1. Li2WO4·H2O (P21): DFT (PBEsol) enthalpy of formation -1.92 eV atom⁻¹